Calculated properties

Co₂BeB₂ in P4/mbm, No. 127
functional: r²SCAN
conventional cell volume (10 atoms): 76.90 Å³
volume per atom: 7.690 Å³

SrO₂ in I4/mmm, No. 139
functional: DFT-LDA
conventional cell volume: 78.06 Å³
number of atoms in the cell: 6

BaCd in Pm-3m
functional: GGA-PBEsol
unit cell volume: 71.49 Å³
number of atoms in the cell: 2

LiInSeS in P3m1, No. 156
functional: r²SCAN
conventional cell volume: 81.36 Å³
number of atoms in the cell: 4
volume per atom: 20.34 Å³